[MS0] MgGeP2 (I-42d): conventional cell volume (Z = 4) = 351.8 Å³, volume per atom = 21.99 Å³
[r2SCAN] tetragonal KZn2AcF8 (I-4, No. 82): conventional cell volume = 373.4 Å³, number of formula units Z = 2
[PBEsol] WFe2B4 (Immm): unit-cell volume (14 atoms) = 113.9 Å³
[r2SCAN] monoclinic AlBiO3 (C2/m, No. 12): unit cell volume = 243.5 Å³, number of atoms in the cell = 20, volume per atom = 12.17 Å³
[optPBE-vdW] orthorhombic Sr3SeTe2 (Immm, No. 71): unit cell volume (Z = 2) = 429.8 Å³
[r2SCAN+rVV10] tetragonal Cs2ZnGeTe4 (I-42m, No. 121): volume of the unit cell = 581.9 Å³, number of atoms in the cell = 16
[r2SCAN] orthorhombic BaCaTa2O7 (Immm, No. 71): unit cell volume = 618.2 Å³, number of atoms in the cell = 44, volume per atom = 14.05 Å³
[PBEsol] cubic Li4IBr3 (Pm-3m, No. 221): volume of the conventional unit cell (8 atoms) = 171.5 Å³, volume per atom = 21.44 Å³
[EAM (force field)] orthorhombic Mo2NiPt (Pmm2, No. 25): unit cell volume = 59.37 Å³, number of formula units Z = 1
[SevenNet-l3i5 (machine-learned potential)] tetragonal TaAu (P4/mmm, No. 123): cell volume V (Z = 1) = 35.58 Å³, volume per atom = 17.79 Å³
[HSE06] orthorhombic Bi2Ta3V3S12 (Amm2, No. 38): volume of the unit cell = 817.2 Å³, number of formula units Z = 2
[r2SCAN] orthorhombic Nb4Mo3Ir (Pmmm, No. 47): conventional cell volume = 132.3 Å³, number of atoms in the cell = 8
[r2SCAN] hexagonal CuBe3AlO5 (P63mc, No. 186): conventional cell volume = 160.0 Å³, number of formula units Z = 2
[r2SCAN] monoclinic CuHgPuO5 (C2/c, No. 15): volume of the conventional unit cell = 481.9 Å³, number of formula units Z = 4, volume per atom = 15.06 Å³
[SevenNet-l3i5 (machine-learned potential)] InAl2N3 (P63mc): unit cell volume (12 atoms) = 148.3 Å³, volume per atom = 12.36 Å³
[LDA] tetragonal Hf2N2O (I4/mmm, No. 139): cell volume V (Z = 2) = 168.4 Å³
[PET-OMat-S (machine-learned potential)] triclinic BeAg2SnTeS3 (P1, No. 1): unit cell volume (Z = 1) = 189.8 Å³
[LDA] Ruddlesden-Popper Ba2SnO4 (I4/mmm, No. 139): unit-cell volume (14 atoms) = 220.9 Å³
[PET-OMAD-S (machine-learned potential)] Pb5S3Se2 (C2/m): cell volume (20 atoms) = 535.7 Å³, volume per atom = 26.78 Å³
[r2SCAN] tetragonal Cd5Cu (P4/mmm, No. 123): volume of the unit cell (6 atoms) = 118.5 Å³, volume per atom = 19.75 Å³
[PBEsol] Mn2Li5Ga (Pbam): unit-cell volume = 244.9 Å³, number of atoms in the cell = 16, volume per atom = 15.31 Å³
[HSEsol] monoclinic Ag8In8Te15Cl (C2, No. 5): cell volume (Z = 2) = 2117 Å³
[r2SCAN] monoclinic Rb2K2AgAuP2 (Pm, No. 6): unit cell volume = 475.0 Å³, number of formula units Z = 2
[r2SCAN] tetragonal LaNbS4 (I41/a, No. 88): unit cell volume = 601.1 Å³, number of formula units Z = 4